Computed values

## tetrapotassium decachloro-μ-oxodiruthenate (K4Ru2OCl10) (I4/mmm)
r2SCAN+rVV10 results
heat capacity per unit mass at constant volume and 298 K: 0.530 kJ/(kg K)

## lanthanum platinum boride LaPt2B (P6222)
r²SCAN results
median phonon energy weighted by contribution to the resistivity at 77 K: 8.1 meV

## huntite-type YbAl3B4O12, neutral V_B (site 2 of 2), 40-atom cell
TASK results
remark: 4f levels left out; 4f moments left out
net spin magnetization integrated over the cell: 3 μ_B
maximum local spin moment: 0.852 μ_B

## lead gadolinium bismuth oxide Pb4Gd3BiO14 (R-3m)
r²SCAN results
Js: 0.26 T

## amorphous Si0.47Y0.31Al0.22O1.735
r2SCAN+rVV10 results
remark: a learned potential made the glass; this method failed its lab check; its conductivities tend to be low
thermal conductivity at 600 K from Allen-Feldman theory: 0.971 W/m-K

## Mn2Fe5In (I4/mmm), on the lattice of Mn2Fe5Al
r²SCAN results
remark: doubtful
GH: 86.45 GPa
E_Hill: 228.5 GPa
stiffness matrix element C11: 370.6 GPa
stiffness matrix element C12: 83.92 GPa
stiffness matrix element C13: 178.9 GPa
stiffness matrix element C33: 298.8 GPa

## YZr5 intermetallic (Amm2)
r²SCAN results
remark: metallic, and in good metals electrons carry most of the heat
bulk/shear modulus ratio: 1.89
longitudinal wave velocity: 4.78 km s⁻¹
S-wave velocity VS: 2.66 km s⁻¹
mean acoustic wave velocity: 2.96 km s⁻¹
θ_Debye: 303 K
κ_min: 0.66 W/m-K

## Se2S (C2), -0.5% biaxial strain in the (010) plane
DD-r2SCANH results
computed energy band gap: 2.63 eV

## VReSe2Te2 (P-6m2)
rev-vdW-DF2 results
magnetization M: 0.14 μ_B/atom

## niobium nickel germanide NbNiGe (Pnma), (100)-oriented surface, 6.2 Å film
PET-MAD-S 1.6 (machine-learned potential) results
E_surf: 2.67 J/m^2

## Li2SiTeO6 (R3), Ta_Te, 1 in 7
DD-RSH-CAM results
computed largest Eg near the Fermi energy: 5.366 eV
computed energy gap between occupied and unoccupied states: 2.032 eV
net spin magnetization integrated over the cell: 1 μ_B
maximum local spin moment: 0.219 μ_B

## ThSiSe (I4/mmm), +4.5% shear strain between [110] and [001]
r²SCAN results
minimum optical phonon frequency ω_min at the Γ point (imaginary modes negative): -200.8 1/cm

## Sm2Pt6P3 (I41/amd)
r²SCAN results
Sm 5d projected DOS at the Fermi level (states/eV per Sm atom): 0.44
Pt 5d projected DOS at the Fermi level (states/eV per Pt atom): 0.44
P 3p projected DOS at the Fermi level (states/eV per P atom): 0.29

## thallium bismuth manganese oxide TlBi2MnO6 (P1)
r2SCAN+U results
hole effective mass at 25 degrees from the direction perpendicular to the ab plane: 2.8 m0
hole effective mass at 15° from the a axis: 14 m0
effective mass of holes at an angle of 4° to [01−1]: 21 m0

## cadmium cobalt phosphide CdCo2P2 (I4/mmm), -0.75% biaxial strain in the (100) plane
HSE06 results
minimum optical phonon frequency ω_min at the Γ point (imaginary modes negative): 125.4 1/cm

## Ga4S4TeSe (Imm2)
PBEsol results
bulk modulus: 28 GPa